According to r²SCAN+rVV10, orthorhombic Au₂BrF (space group Cmm2, orthorhombic) has a lowest optical vibration at Γ of 61 cm⁻¹ and a highest vibration at Γ, with the longitudinal shift of 411 cm⁻¹.
According to r²SCAN+rVV10, BiSbSeS2 (space group R3m) has a lowest optical vibration at Γ of 47 cm⁻¹, a highest vibration at Γ, with the longitudinal shift of 269 cm⁻¹ and a mean frequency of the polar vibrations of 68 cm⁻¹.
According to r²SCAN+rVV10, PbO (space group P21/m) has a lowest optical vibration at Γ of 37 cm⁻¹ and a highest vibration at Γ, with the longitudinal shift of 516 cm⁻¹.
According to r²SCAN+rVV10, PbNi(CN)4 (space group P2/c) has a lowest optical vibration at Γ of 26 cm⁻¹ and a highest vibration at Γ, with the longitudinal shift of 2217 cm⁻¹.
At the r²SCAN+rVV10 level, rhombohedral WPo₃O₉ (space group R3̄, rhombohedral) shows a lowest optical vibration at Γ of 50 cm⁻¹, a highest vibration at Γ, with the longitudinal shift of 891 cm⁻¹ and a least principal static permittivity of 19.86.
At the r²SCAN+rVV10 level, orthorhombic LiSrAs (space group Pnma, orthorhombic) shows a lowest optical vibration at Γ of 76 cm⁻¹ and a highest vibration at Γ, with the longitudinal shift of 373 cm⁻¹.
At the r²SCAN+rVV10 level, monoclinic GaTeI (space group P2₁/c, monoclinic) shows a lowest optical vibration at Γ of 32 cm⁻¹, a highest vibration at Γ, with the longitudinal shift of 246 cm⁻¹ and a least principal static permittivity of 5.73.
At the r²SCAN+rVV10 level, monoclinic SbS₂ (space group C2/m, monoclinic) shows a lowest optical vibration at Γ of 37 cm⁻¹, a highest vibration at Γ, with the longitudinal shift of 475 cm⁻¹ and a mean frequency of the polar vibrations of 37 cm⁻¹.
According to r²SCAN+rVV10, 2H-CdI₂ has a lowest optical vibration at Γ of 58 cm⁻¹, a highest vibration at Γ, with the longitudinal shift of 150 cm⁻¹ and a mean frequency of the polar vibrations of 87 cm⁻¹.
According to r²SCAN+rVV10, orthorhombic K₂Be₂TeS₄ (space group Cmcm, orthorhombic) has a lowest optical vibration at Γ of 18 cm⁻¹ and a highest vibration at Γ, with the longitudinal shift of 619 cm⁻¹.
At the r²SCAN+D4 level, monoclinic LaBiO₂Br₂ (space group P2₁/m, monoclinic) shows a lowest optical vibration at Γ of 62 cm⁻¹, a highest vibration at Γ, with the longitudinal shift of 535 cm⁻¹ and a least principal static permittivity of 9.15.
According to r²SCAN+rVV10, orthorhombic RbIBrCl (space group Pnma, orthorhombic) has a lowest optical vibration at Γ of 40 cm⁻¹ and a highest vibration at Γ, with the longitudinal shift of 243 cm⁻¹.